Simulation summary

formula, space group, system, theory, result
Ca4SbAsO, I4mm, at 600 K, r2SCAN, κL 1.7 W m⁻¹ K⁻¹; lattice thermal conductivity without isotope scattering 1.8 W m⁻¹ K⁻¹; phonon thermal conductivity κph in grains of size 100 nm 1.4 W m⁻¹ K⁻¹; lattice contribution to the thermal diffusivity 1.0 mm²/s; volumetric specific heat at constant volume 1.67 MJ/(m³ K); specific-heat-weighted anharmonic phonon linewidth in percent of frequency 5.2
MgCrF6, R-3, at 600 K, r2SCAN+U, κL 3.3 W m⁻¹ K⁻¹; lattice thermal conductivity without isotope scattering 3.3 W m⁻¹ K⁻¹; phonon thermal conductivity κph in grains of size 100 nm 3.0 W m⁻¹ K⁻¹; lattice contribution to the thermal diffusivity 1.0 mm²/s; volumetric specific heat at constant volume 3.25 MJ/(m³ K); specific-heat-weighted anharmonic phonon linewidth in percent of frequency 6.1
triclinic Cu1 F6 Sn1, No. 2, temperature: 300 K, r2SCAN, κph ∥ a 4.0 W m⁻¹ K⁻¹; lattice thermal conductivity κl in the b direction 3.2 W m⁻¹ K⁻¹; c-axis lattice thermal conductivity 4.9 W m⁻¹ K⁻¹
monoclinic S2 Y1, No. 14, temperature: 600 K, r2SCAN, κL 1.5 W m⁻¹ K⁻¹; lattice thermal conductivity without isotope scattering 1.5 W m⁻¹ K⁻¹; phonon thermal conductivity κph in grains of size 100 nm 1.4 W m⁻¹ K⁻¹; lattice contribution to the thermal diffusivity 0.77 mm²/s; volumetric specific heat at constant volume 2.00 MJ/(m³ K); specific-heat-weighted anharmonic phonon linewidth in percent of frequency 4.5